At the r²SCAN+U+rVV10 level, CrN4H12ICl2 (space group C2/m, No. 12) shows a total magnetic moment of 0.00 μB per formula unit. At the DFT (PBEsol) level, Lu3AlO6 (space group R-3) shows a magnetic moment per formula unit of 0.00 μB. According to r2SCAN meta-GGA, K2AgAlSbAs (space group C2/m) has a magnetic moment of 0.00 μB per formula unit. At the r2SCAN meta-GGA level, KNaCaSn intermetallic (space group F-43m, No. 216) shows a total magnetic moment of 0.00 μB/formula unit.